Computed values

crystal & symmetry & method & result \\
\hline
C14H6N2O4 & P-1 & r2SCAN+rVV10 & closest H–N contact distance 1.03 Å; closest C–H contact distance 1.08 Å; closest C–O contact distance 1.22 Å; closest C–C contact distance 1.38 Å \\
ZnTaNbO6 & P-31c & r²SCAN & closest Nb–O contact distance 1.99 Å; closest Ta–O contact distance 1.99 Å; closest Zn–O contact distance 2.17 Å \\
RbErS2 & R-3m & r2SCAN+rVV10 & closest Er–S contact distance 2.73 Å; closest Rb–S contact distance 3.29 Å \\
LaHgO2Cl & P2_1/m & r²SCAN & closest Hg–O contact distance 1.99 Å; closest La–O contact distance 2.42 Å; closest Hg–Cl contact distance 3.05 Å \\
RbCeBe2Cl8 & R-3 & r2SCAN+U & closest Be–Cl contact distance 1.93 Å; closest Ce–Cl contact distance 2.79 Å; closest Rb–Cl contact distance 3.63 Å \\
NdSbOSe2 & P4/nmm & r2SCAN+rVV10 & closest Nd–O contact distance 2.34 Å; closest Sb–Se contact distance 2.54 Å \\
FeNi4Ir2 & C2/m & r²SCAN & closest Ni–Ni contact distance 2.48 Å; closest Ni–Ir contact distance 2.50 Å; closest Fe–Ir contact distance 2.58 Å \\
BaSr5Mg6 & Cmmm & r²SCAN & closest Sr–Mg contact distance 3.60 Å; closest Ba–Mg contact distance 3.69 Å \\
Pd4CuAs2 & P4/mmm & r²SCAN & closest Pd–As contact distance 2.54 Å; closest Pd–Cu contact distance 2.68 Å \\
NaNpCl5 & C2/c & r2SCAN+U & closest Np–Cl contact distance 2.56 Å; closest Na–Cl contact distance 2.78 Å \\
Ba6In2O & Fm-3m & r²SCAN & closest Ba–O contact distance 2.70 Å; closest Ba–In contact distance 3.97 Å \\
CaCrPa2O8 & Cmmm & r²SCAN & closest Cr–O contact distance 1.91 Å; closest Pa–O contact distance 2.14 Å; closest Ca–O contact distance 2.21 Å \\
Sr2Pt3Al5 & Cmc2_1 & r²SCAN & closest Pt–Al contact distance 2.49 Å; closest Sr–Pt contact distance 3.00 Å; closest Sr–Al contact distance 3.08 Å \\
ScGeTe4 & Cmc21 & r2SCAN+rVV10 & closest Ge–Te contact distance 2.67 Å; closest Te–Te contact distance 2.71 Å; closest Sc–Te contact distance 2.94 Å \\
CrRhCl6 & C2 & r2SCAN+U+rVV10 & closest Rh–Cl contact distance 2.34 Å; closest Cr–Cl contact distance 2.35 Å \\
SrAg3As2 & C2/m & r²SCAN & closest As–As contact distance 2.54 Å; closest Ag–As contact distance 2.64 Å; closest Sr–As contact distance 3.21 Å \\